Compound	Space group	Theory	Remark	Total spin moment per formula unit [μB]
CoLu	Pm-3m, No. 221	DFT (PBEsol)	-	0.27
CSc5	R-3m, No. 166	DFT (r2SCAN)	the magnetic order is undecided	2.35
InSbTe4	Cmc2_1, No. 36	r2SCAN+rVV10	-	0.00
Pb2MnWO6 (lead manganese tungstate)	Pnma, No. 62	r2SCAN+U	-	0.00
Co5NiTi4	P4/mmm, No. 123	RPBE	doubtful	3.79
MnO6Os2	C2/m, No. 12	DFT (r2SCAN)	-	0.00
Ce2O6ScY	P3m1, No. 156	DFT (PBEsol)	another spin order may be lower	2.0
Ag2ZnSnS4 (silver zinc tin sulfide)	I-4, No. 82	HSE06+D3	-	0.00
Br5Fr2MoO	I4mm, No. 107	DFT (r2SCAN)	another spin order may be lower	1.00
Sr3ReO6	I4/m	DFT (PBEsol)	another spin order may be lower	0.85
Y4Mg3In	Im-3m	DFT (r2SCAN)	-	0.00
Au14Ba13Bi14	P-3, No. 147	DFT (r2SCAN)	-	0.00
FeTaSe3	P21/m	HSE06+D3(BJ)	not the ground state	2.90
Rb2BaCrI6	P21	r2SCAN+rVV10	-	0.00
ZnAg2Mn2O6	R-3	rSCAN	another spin order may be lower	6.00
NdCu2Ga2	I4/mmm	DFT (r2SCAN)	4f moments left out	0.00
Mn2GeO4 (manganese orthogermanate)	Fddd, No. 70	r2SCAN+U	-	0.00
NiPd2Si3	Pnma, No. 62	DFT (r2SCAN)	-	0.00
RuCrO4	Cmmm	DFT (r2SCAN)	doubtful	1.69
Mg3O4V	Pm-3m, No. 221	r2SCAN+U	-	0.00
Fe2B2O5 (iron pyroborate)	P-1, No. 2	hybrid DFT (HSE06)	-	0.00
CoIrNi6	P4/mmm, No. 123	DFT (PBEsol)	another spin order may be lower	5.89
Fe4MnNi3Pt2	Pm, No. 6	vdW-DF-cx	another spin order may be lower	17.06
KPSn	R3m, No. 160	r2SCAN+rVV10	-	0.00
ZnBeFe2Si2O8	R3	r2SCAN+U	-	0.00
C7Ta3W5	P4/mmm, No. 123	DFT (r2SCAN)	-	0.00
cubic CaVO3	Pm-3m	DFT (r2SCAN)	another spin order may be lower	0.95
N3NaTa2	P6_3/mmc, No. 194	DFT (r2SCAN)	-	0.00
zavaritskite (BiOF)	P4/nmm	DFT (r2SCAN)	-	0.00
LaCeH2S2	P-6m2	DFT (r2SCAN)	-	1.00
BaK3Pt8	R3m, No. 160	DFT (r2SCAN)	-	0.00
CI4	I-42m	r2SCAN+D4	-	0.00